Within r2SCAN+U, MnGe2O6 (P42/mnm) is found to have a main component Vzz of the EFG tensor at Mn of -1.31 ×10²¹ V/m², a Mn quadrupolar asymmetry parameter ηQ of 0.13, a Mn NQCC (absolute value) of 10.4 MHz, a highest ν_NQR(Mn) of 3.11 MHz, a main component Vzz of the EFG tensor at Ge of -3.14 ×10²¹ V/m² and a Ge quadrupolar asymmetry parameter ηQ of 0.60.

Within DFT (r2SCAN), the titanium tantalum niobium germanide TiTaNb2Ge2 (P4mm) is found to have a lowest q = 0 optical phonon frequency ν_opt (minus sign if imaginary) of 64.34 cm^-1.

Within r2SCANh, TlScTe2 (R-3m) is found to have a band gap calculated with the r2SCANh hybrid functional of 0.65 eV.

the strontium lutetium niobium oxide Sr2LuNbO6 (C2/m) was studied in MACE-MPA-0 (machine-learned potential), where its bulk elastic modulus equals 137 GPa.

β-barium metaphosphate (evaluated at temperature T = 600 K) was studied in DFT (r2SCAN), where its ω at 50% κph accumulation equals 93 cm^-1 and its ω at 90% κph accumulation equals 866 cm^-1.

Within DFT (r2SCAN), monoclinic Gd2MoO6 is found to have a phonon free energy Fph(50 K) of 64 meV/atom, a phonon free energy Fph(100 K) of 62 meV/atom, a phonon free energy Fph(200 K) of 52 meV/atom, a phonon free energy Fph(298 K) of 33 meV/atom, a phonon free energy Fph(600 K) of -59 meV/atom and a phonon free energy Fph(1000 K) of -238 meV/atom.

the thallium lead praseodymium bromide TlPbPrBr6 (P-31c) was studied in r2SCAN+rVV10, where its m*_DOS (electrons) equals 5.3 m₀, its effective conduction band density of states (300 K) equals 3e+20 per cm³, its energy of the next conduction band above the lowest one equals 0.00 eV, its mh* equals 0.98 m₀, its hole density-of-states effective mass equals 0.94 m₀ and its 300 K effective density of valence-band states NV equals 2.3e+19 per cm³.

the rubidium sodium vanadium bromide Rb2NaVBr6 (Fm-3m) was studied in r2SCAN+U+rVV10, where its V quadrupolar asymmetry parameter ηQ equals 0.00, its V NQCC (absolute value) equals 9.00 MHz, its highest ν_NQR(V) equals 1.93 MHz, its main component Vzz of the EFG tensor at Br equals 20.1 ×10²¹ V/m², its Br quadrupolar asymmetry parameter ηQ equals 0.19 and its Br NQCC (absolute value) equals 150 MHz.

Within DFT (r2SCAN), ruthenium-99 Mössbauer spectra of TaMn4Ru intermetallic (F-43m) is found to have a δIS (Ru, rel. to Ru metal) of -0.18 mm/s, a Ru quadrupole interaction eQV_zz of 0.08 mm/s, a main component Vzz of the EFG tensor at Ru of 1.09 ×10²¹ V/m² and a Ru quadrupolar asymmetry parameter ηQ of 0.20.

Within hybrid DFT (HSE06), CsRb3KNaAs2 (P3m1) is found to have a computed Eg of 0.48 eV.

the gallium aluminum indium nitride GaAlIn2N4 (Pc) was studied in hybrid DFT (HSE06) (remark: doubtful: it includes the strain energy of another functional's geometry), where its alloy formation enthalpy from the Pmn21 parent compounds GaAl3N4 and GaIn3N4 equals 5.346 meV/atom.

the niobium rhenium silicide NbReSi (P-62m) was studied in DFT (r2SCAN), where its CIELAB lightness L* equals 79, its color coordinate a* equals -4, its CIELAB b* equals 1 and its chroma in the CIE L*a*b* colour space equals 4.

R-3m Bi3Se4(0001) on P63/mmc MoSe2(0001) was studied in r2SCAN+rVV10 (remark: this method failed a lab check: work of separation), where its work of separation (WoS) equals 0.26 J m⁻².

the barium strontium aluminum oxide BaSr2AlO (P4/mmm) was studied in DFT (PBEsol), where its formation energy equals -1.15 eV per atom.

Ti4InC2S (P-6m2) was studied in DFT (r2SCAN), where its electrical resistivity at 300 K equals 17.6 micro-ohm cm.

green phase Gd211 was studied in r2SCAN+U, where its main component Vzz of the EFG tensor at Ba equals 11.3 ×10²¹ V/m², its Ba quadrupolar asymmetry parameter ηQ equals 0.12, its Ba NQCC (absolute value) equals 64.5 MHz, its highest ν_NQR(Ba) equals 32.3 MHz, its main component Vzz of the EFG tensor at Cu equals -13.5 ×10²¹ V/m² and its Cu quadrupolar asymmetry parameter ηQ equals 0.01.

Within r2SCAN+U, the bismuth cobalt ruthenium oxide BiCoRuO6 (P312) is found to have a magnetic moment at the Co site of -0.03 μB, a magnetic moment at the Ru site of 1.24 μB and a magnetic moment at the O site of 0.07 μB.

Within DFT (r2SCAN), AlB4N5 (I-4) (pressure: 4 GPa) is found to have a lowest q = 0 optical phonon frequency ν_opt (minus sign if imaginary) of 468.8 cm^-1, a lattice thermal conductivity (κxx + κyy + κzz)/3 at 300 K of 189.5 W/m·K, a lattice contribution to the thermal conductivity normal to the c axis at 300 K of 189.9 W/m·K, a c-axis κ_lat at 300 K of 188.8 W/m·K and a lattice thermal conductivity (κxx + κyy + κzz)/3 at 300 K with one isotope per element of 206.2 W/m·K.

Within DFT (r2SCAN), Rh5Pd intermetallic (P4/mmm) is found to have a bulk resistivity times mean free path along the axis where the product is largest of 5.18 ×10⁻¹⁶ Ω m².

MgTi5Co6 intermetallic (Immm) was studied in DFT (r2SCAN), where its magnetic moment at the Mg site equals -0.06 μB.

Within r2SCAN+rVV10, monolayer tungsten diselenide in contact with iridium oxide (110) is found to have a rigid work of separation of 0.478 J m⁻², an interlayer distance of 2.331 Å, a work function Φ of the contact of 6.133 eV and a vacuum level shift on adding the 2D layer of -0.854 eV.

Within MACE-MPA-0 (machine-learned potential), the rhodium nickel indium boride Rh2NiInB (P4/mmm) is found to have a lowest q = 0 optical phonon frequency ν_opt (minus sign if imaginary) of 101.3 cm^-1.

Within DFT (r2SCAN), Ba2Pd4AgGa3 (P-4m2) is found to have a plasma frequency ωp of 4.25 eV, an rms band velocity at the Fermi level of 5.67 ×10⁵ m/s, a λ × ρ0 of 16.3 ×10⁻¹⁶ Ω m², an ωp,min of 3.06 eV, a maximum plasma frequency of 4.74 eV and a product of bulk resistivity and mean free path (ρ0λ) along the optimal axis of 13.2 ×10⁻¹⁶ Ω m².

Within DFT (r2SCAN), La2Y3Co intermetallic (P-1) is found to have an Y–Co nearest-neighbor distance of 2.57 Å, a La–Co nearest-neighbor distance of 2.92 Å and a La–Y nearest-neighbor distance of 3.41 Å.

Within DFT (r2SCAN), vanadium pentasulfide (V2S5) (P21/m) (remark: doubtful: it includes the strain energy of another functional's geometry) is found to have a formation energy of -0.67 eV per atom.

Within r2SCAN+rVV10, the rubidium sodium mercury bromide RbNa2Hg2Br7 (Imm2) is found to have an average Bader volume of Rb of 31.5 Å3, an average Bader volume of Na of 9.4 Å3, an average Bader volume of Hg of 22.4 Å3 and an average Bader volume of Br of 38.8 Å3.

The (Vac_Cd + Br_Te) complex in cadmium telluride (CdTe) was studied in hybrid DFT (HSE06), where its metastable transition level ε(+/0) measured from the VBM equals 0.45 eV, its metastable transition level ε(+/0) measured down from the CBM equals 1.07 eV, its metastable transition level ε(0/-) measured from the VBM equals 0.19 eV and its metastable transition level ε(0/-) measured down from the CBM equals 1.32 eV.

ordered Sr0.5Ca0.5Ni (Amm2) was studied in DFT (r2SCAN), where its plasma frequency ωp equals 3.09 eV, its rms band velocity at the Fermi level equals 3.99 ×10⁵ m/s, its λ × ρ0 equals 21.9 ×10⁻¹⁶ Ω m², its ωp,min equals 2.47 eV, its maximum plasma frequency equals 3.68 eV and its product of bulk resistivity and mean free path (ρ0λ) along the optimal axis equals 13.8 ×10⁻¹⁶ Ω m².

Ag3TcBr2F6 (C2/m) was studied in DFT (r2SCAN), where its average Bader volume of Ag equals 19.9 Å3, its average Bader volume of Tc equals 10.0 Å3, its average Bader volume of Br equals 29.8 Å3 and its average Bader volume of F equals 14.3 Å3.

Within DFT (r2SCAN), the 121Sb Mössbauer spectrum of FeCuSb6 (C2/m) is found to have a ⟨δ⟩ relative to InSb of -1.26 mm/s.

In2SnS (I-42d) was studied in r2SCAN+rVV10 (remark: may be too low, without LO-TO splitting), where its high-frequency edge of the phonon DOS equals 251 cm^-1.

Within hybrid DFT (HSE06), the neutral Vac_Pd defect in Sc3Pd2 intermetallic (R-3) (Sc-rich limit, 30-atom supercell) (remark: doubtful: it includes the strain energy of another functional's geometry) is found to have an E_f of 0.41 eV.